ε-TiO / r2SCAN / conventional cell volume: 61.50 Å³ / number of formula units Z: 3